First-principles data

Q: What does HSE06 give for ZnFeP2O7 in P-1?
A: The largest magnitude of the magnetisation integrated over one Fe-centred atomic sphere is 3.39 Bohr magnetons.

Task: estimate the r²SCAN result for the neutral Fe vacancy (V_Fe) in Fe₃Ir₂ in C2/m (Fe-rich growth conditions).
Answer: defect formation enthalpy ΔHf 1.89 eV

Q: What does r2SCAN with spin–orbit coupling give for hole-type charge carriers in zircon thorium germanate?
A: The maximum PF/τ at 300 K is 51 ×10¹⁰ W/(m K² s), the maximum PF/τ at 600 K is 77 ×10¹⁰ W/(m K² s) and the maximum PF/τ at 900 K is 83 ×10¹⁰ W/(m K² s).

Q: What does r²SCAN give for a MnRu(110) slab in Pm3̄m (top layer MnRu, then MnRu)?
A: The outward displacement of the outermost Mn atoms relative to the slab centre is 0.10 angstrom and the outward displacement of the outermost Ru atoms relative to the slab centre is -0.16 angstrom.

Q: What does r2SCAN+rVV10 give for Mn₃AlAs₃ in Cm?
A: The theoretical density is 5.32 g/cm³, the decomposition energy ΔEd (compound minus competing phases) is 38 meV atom⁻¹, the cohesive energy is 3.76 eV/atom and the D(EF) is 0.22 per eV per atom.

Task: estimate the r2SCAN+rVV10 result for BaIn₂P₂ in P2/m.
Answer: VB1–VB2 splitting 0.16 eV

Q: What does r²SCAN give for LaAgMo2O8 in I-4 (at 600 K)?
A: The size of cubic forces relative to harmonic forces in per cent for classical thermal motion is 21, the percentage contribution of four-phonon processes to the scattering of heat-carrying phonons is 24 and the coherence contribution to lattice thermal conductivity in percent is 46.

Task: estimate the GGA-PBEsol result for Ni₄InSn₆ in I4̄2m.
Answer: density of states N(E) averaged over approximately EF ± 0.4 eV 0.524 states/eV per atom, polycrystalline shear modulus in the Voigt-Reuss-Hill approximation 30.18 GPa, Young's modulus E in the Hill approximation 81.81 GPa, C11 140.1 GPa, C12 63.81 GPa and C13 73.66 GPa

Q: What does r2SCAN+rVV10 give for Pm-3m ScAl3(100) on F-43m ScPtSb(100) (remark: this method failed a lab check: work of separation)?
A: The work of separation is 2.42 J/m^2.

Q: What does HSE06 with spin–orbit coupling give for hole-type charge carriers in barium perchlorate in Fddd (remark: The holes are so heavy that they may hop rather than move in bands, which the calculation assumes)?
A: The absolute Seebeck coefficient S(T = 600 K) at doping level N = 1e+18 cm⁻³ is 840 μV/K, the absolute Seebeck coefficient S(T = 600 K) at doping level N = 1e+19 cm⁻³ is 642 μV/K, the absolute Seebeck coefficient S(T = 600 K) at doping level N = 1e+20 cm⁻³ is 444 μV/K and the absolute Seebeck coefficient S(T = 600 K) at doping level N = 1e+21 cm⁻³ is 245 μV/K.

Q: What does PET-MAD-S 1.6 (machine-learned potential) give for K₅NaO₂Po in P4/mmm?
A: The C44 is 6.97 GPa, the polycrystalline Poisson's ratio ν (Hill average) is 0.298, the longitudinal acoustic velocity (polycrystalline average) is 3.498 km s⁻¹, the isotropic aggregate VS is 1.876 km s⁻¹ and the θD from elastic constants is 197.4 K.

Q: What does r2SCAN shifted to the HSE06 gap give for AcCuTeO₆ in P312?
A: The n⊥c (λ = 589 nm) is 2.24 and the refractive index nc at 589 nm is 2.06.

Task: estimate the r²SCAN result for chalcopyrite AgAlSe2 in I-42d (at 300 K).
Answer: size of cubic forces relative to harmonic forces in per cent for classical thermal motion 22, percentage contribution of four-phonon processes to the scattering of heat-carrying phonons 35 and coherence contribution to lattice thermal conductivity in percent 15

Q: What does HSE03 give for a CsRbPdS₂(010) slab in Imm2 (slab thickness = 11.0 Å)?
A: The calculated lowest direct band-gap energy E_dir is 1.634 eV.

Task: estimate the r2SCAN+rVV10 result for cubic LaPt₂(100)/tetragonal AlInAs₂(100) [zincblende (110)] (remark: this method failed a lab check: work of separation).
Answer: work of separation 1.87 J/m^2

Task: estimate the r²SCAN result for LaCu₂GaP in I4mm.
Answer: lightness in the CIE L*a*b* color space 74, CIELAB red-green coordinate a* 1, colour coordinate b* -4 and chroma C* 4

Q: What does r2SCAN+U give for CoMnAsO6 in C2/c?
A: The one-dimensional r.m.s. amplitude of vibration of cobalt atoms at 298 K is 0.063 angstrom, the one-dimensional r.m.s. amplitude of vibration of manganese atoms at 298 K is 0.053 angstrom, the one-dimensional r.m.s. amplitude of vibration of arsenic atoms at 298 K is 0.053 angstrom and the one-dimensional r.m.s. amplitude of vibration of oxygen atoms at 298 K is 0.065 angstrom.

Task: estimate the r2SCAN+rVV10 result for a-Si₀.₅₆Zr₀.₂₃Sr₀.₁₆Mg₀.₀₅O₀.₆₅N₀.₇₆ (remark: a learned potential made the glass).
Answer: mean Born effective charge (BEC) on magnesium atoms 2.03 e, mean Born effective charge (BEC) on nitrogen atoms -2.56 e, mean Born effective charge (BEC) on oxygen atoms -2.16 e, mean Born effective charge (BEC) on silicon atoms 3.21 e, mean Born effective charge (BEC) on strontium atoms 2.58 e and mean Born effective charge (BEC) on zirconium atoms 4.44 e

Q: What does r2SCAN+rVV10 give for La₃CoBi in I4/mcm?
A: The formation energy from the elements is -0.53 eV/atom.

Task: estimate the r²SCAN result for a RuCo₆(101̄1) slab in R3̄ (slab thickness = 12.4 Å).
Answer: net spin moment 1.82 μB/atom

Task: estimate the r2SCAN+rVV10 result for tetragonal Si₃Ge(112) [diamond structure (110)]/rhombohedral CaPdF₆(011̄2).
Answer: work of separation 3.56 J/m^2, minimum distance across the interface d_min 1.61 angstrom and interface dipole barrier -1.73 eV

Q: What does rVV10 give for Cr₂OTeCl₂ in Pmmn (external pressure of 1 GPa)?
A: The density of states N(E) averaged over approximately EF ± 0.4 eV is 0.486 states/eV per atom, the spin polarization near EF is 85.35 % and the maximum local spin moment is 2.972 Bohr magnetons.

Task: estimate the r2SCAN+rVV10 result for CsLuMgSe₃ in Cmcm.
Answer: formation energy from the elements -1.79 eV/atom

Q: What does r²SCAN give for Ti₅Co₄Ag in P4/mmm?
A: The interband imaginary permittivity ε″ at 3 eV is 26 and the interband imaginary permittivity ε″ at 5 eV is 9.3.

Q: What does r²SCAN give for Mg₈PdAu₂ in Immm?
A: The reflectivity at 450 nm is 68 %, the reflectivity at 550 nm is 61 %, the reflectivity at 633 nm is 60 % and the reflectivity at 650 nm is 61 %.

Q: What does r2SCAN and r2SCAN+rVV10 give for CuAlSnSe₄ in I4̄ (remark: signs depend on the cell's orientation)?
A: The electronic contribution to the electro-optic coefficient r41 is -4.60 pm/V, the electronic contribution to the electro-optic coefficient r63 is -4.88 pm/V, the electronic contribution to the electro-optic coefficient r51 is -1.32 pm/V and the electronic contribution to the electro-optic coefficient r13 is -1.40 pm/V.

Task: estimate the r²SCAN result for NiPd₃Al₄ in P4/mmm.
Answer: ρλ figure of merit along the worst transport axis 9.80 ×10⁻¹⁶ Ω m²

Q: What does r2SCAN+D3(BJ) give for MgZn₆O₇ in R3m?
A: The calculated maximum gap around the Fermi energy is 1.333 eV and the calculated ε(lowest unoccupied) − ε(highest occupied) is 1.333 eV.

Q: What does r2SCAN+U give for LiTiP2O7 in P21?
A: The dE_g/dP is -8.2 meV/GPa, the calculated hydrostatic deformation potential of the gap (dE_g/dlnV) is 0.49 eV, the calculated aV (lowest direct gap) is 0.43 eV, the relative change in magnetic moment per unit volumetric strain, (dM/M)/(dV/V) is 0.07 and the bulk modulus B is 59.7 GPa.

Task: estimate the r²SCAN result for a vacancy of Ge next to interstitial H in zinc-blende SiGe in F-43m (an ordered alloy) (remark: v_Ge–H_i(-2) can rearrange into a lower defect; v_Ge–H_i(-3) can rearrange into a lower defect; at or just beyond a band edge in HSE06).
Answer: triple acceptor level (2-/3-) above Ev 1.01 eV

Q: What does HSE06 give for Sc substituting for Pt in PtS in P42/mmc (1 in 16) (remark: doubtful: it includes the strain energy of another functional's geometry)?
A: The substitution energy is -1.75 eV.

Q: What does r2SCAN with HSE06 band edges give for substitutional N on the S site (N_S) in CuHg₂InS₄ in Pmn2₁ (Wyckoff position 2a (0, 0.16, 0.65))?
A: The acceptor level (0/-) above Ev is 0.03 eV and the acceptor level (0/-) below Ec is 0.69 eV.